DFT results

r²SCAN+rVV10 run on LaCoBe₂ (space group R3m, #160) finished: total spin moment = 0.00 μB per formula unit